{"compound": "Lu3BC3", "space_group": "Cmcm, #63", "system": "p-type carriers", "method": "r2SCAN + spin-orbit coupling", "remark": "The undoped crystal's own electrons and holes change the coefficient by 10 μV/K or more up to 10²¹ per cm³ at 300 K, up to 10²¹ at 600 K and up to 10²¹ at 900 K, and the second set's often at heavier doping and lower temperature too. Those values, of which some even have their sign reversed, hang on the overlap, and on giving electrons and holes the same relaxation time. r2SCAN can close a real gap", "highest power factor normalised by the relaxation time at 900 K [×10¹⁰ W/(m K² s)]": 0.40}
{"compound": "Ge2OF2", "space_group": "C2/m, #12", "system": "p-type carriers", "method": "HSE06 + spin-orbit coupling", "highest power factor normalised by the relaxation time at 300 K [×10¹⁰ W/(m K² s)]": 20, "highest power factor normalised by the relaxation time at 600 K [×10¹⁰ W/(m K² s)]": 39, "highest power factor normalised by the relaxation time at 900 K [×10¹⁰ W/(m K² s)]": 51}